* AsSeZn (P$\bar{3}$m1, trigonal): LDA unit cell volume 148.1 Å³, number of formula units Z 2
* Rh2AlGe2 (P-3m1): r2SCAN unit cell volume (Z = 1) 77.75 Å³
* PbSi$_{11}$ (P3m1, trigonal): r2SCAN+SOC unit cell volume (Z = 1) 257.2 Å³, volume per atom 21.43 Å³
* AsCuOSr$_2$ (P2$_1$/m, monoclinic): HSE06 unit cell volume 213.2 Å³, number of atoms in the cell 10
* AsNiO$_3$ (R3m, rhombohedral): PET-OMat-S (machine-learned potential) unit cell volume (hexagonal axes, 15 atoms) 204.7 Å³
* Zr2CdC (Cmcm): PBEsol unit cell volume 275.6 Å³, number of atoms in the cell 16
* C$_3$Hf$_2$Mo$_2$N (Pmmm, orthorhombic): PET-OMAD-S (machine-learned potential) unit cell volume (8 atoms) 88.91 Å³
* Ge$_3$Hf$_3$N$_8$ (R3, rhombohedral): PBE unit cell volume (hexagonal axes) 572.1 Å³, number of formula units Z 3
* Cd$_3$S$_2$Se$_4$Zn$_3$ (Cm, monoclinic): HSE06 unit cell volume 595.8 Å³, number of atoms in the cell 24, volume per atom 24.83 Å³
* SnGe3O4 (I4mm): rVV10 unit cell volume 256.4 Å³, number of formula units Z 2
* ordered Cs$_{0.5}$Rb$_{0.5}$Sn$_{0.5}$Ge$_{0.5}$I$_2$Br (P2$_1$, monoclinic): r2SCAN+rVV10 unit cell volume (20 atoms) 817.2 Å³
* Ag$_8$Se$_3$Te$_5$ (P1, triclinic): PBE unit cell volume 421.9 Å³, number of formula units Z 1, volume per atom 26.37 Å³
* Ag$_3$Cl$_7$Mn (Cm, monoclinic): r2SCAN+U+rVV10 unit cell volume (22 atoms) 533.1 Å³, volume per atom 24.23 Å³
* karrooite (MgO$_5$Ti$_2$) (Cmcm, orthorhombic): vdW-DF-cx unit cell volume (Z = 4) 364.2 Å³
* Cl$_6$LiYb$_2$ (P$\bar{3}$1m, trigonal): r2SCAN unit cell volume 229.9 Å³, number of formula units Z 1, volume per atom 25.54 Å³
* TcP3 (Pnma): r2SCAN unit cell volume (16 atoms) 246.4 Å³
* AuGaCr4S8 (F-43m): r2SCAN unit cell volume (56 atoms) 1021 Å³
* ordered AlTa$_{0.5}$Nb$_{0.5}$Se$_4$ (Immm, orthorhombic): r2SCAN-L unit cell volume (24 atoms) 559.3 Å³
* In$_6$NSb$_5$ (P31m, trigonal): PBEsol unit cell volume (12 atoms) 364.5 Å³
* ordered In$_{0.8}$Al$_{0.2}$P$_{0.6}$Sb$_{0.4}$ (Imm2, orthorhombic): HISS unit cell volume 550.0 Å³, number of atoms in the cell 20
* LuWO4 (P2/c): r2SCANh unit cell volume (Z = 2) 140.3 Å³, volume per atom 11.69 Å³
* Ca2Mg2SnGe (Imma): r2SCAN unit cell volume (24 atoms) 614.3 Å³, volume per atom 25.60 Å³
* AgCu$_2$Pt (P4/mmm, tetragonal): SevenNet-0 (machine-learned potential) (remark: doubtful: it relaxed to a cell whose proportions differ from the given one's by over 8%) unit cell volume 57.24 Å³, number of formula units Z 1, volume per atom 14.31 Å³
* C$_3$Si$_2$Ta (I$\bar{4}$m2, tetragonal): AM05 unit cell volume (Z = 2) 139.1 Å³
* Cu2ZnSnS4 (I-4): HSE06 unit cell volume (Z = 2) 323.4 Å³, volume per atom 20.21 Å³
* In3BO3 (P63/m): MACE-MPA-0+D3(BJ) (machine-learned potential) (remark: doubtful: it relaxed to a cell whose proportions differ from the given one's by over 8%) unit cell volume (14 atoms) 239.1 Å³
* Fe4Rh3Pd (Im-3m): r2SCAN unit cell volume 217.3 Å³, number of atoms in the cell 16
* O$_5$Sc$_6$ (C2/m, monoclinic): PBEsol unit cell volume 260.0 Å³, number of atoms in the cell 22
* BiCsSn (P6$_3$mc, hexagonal): HSE06 unit cell volume (Z = 2) 263.8 Å³, volume per atom 43.97 Å³
* SrB2O3(OH)2 (P21/c): optB86b-vdW unit cell volume 353.6 Å³, number of atoms in the cell 40
* AlGa$_4$N$_4$P (Imm2, orthorhombic): PBEsol unit cell volume 253.8 Å³, number of formula units Z 2, volume per atom 12.69 Å³
* Fe5Co6Ga (Cmmm): r2SCAN unit cell volume (24 atoms) 275.5 Å³